[G0W0 from r²SCAN] orthorhombic Li2AgPO4 [Pmn21, orthorhombic]: onset energy of fast electron-initiated impact ionization (G0W0) = 12.6 eV, calculated G0W0 quasiparticle gap used in the ionisation rate calculation = 5.05 eV, onset of fast hole impact ionization (II) in one-shot GW = 19.7 eV, G0W0 electron lifetime at 15 eV above the CBM = 3.13 fs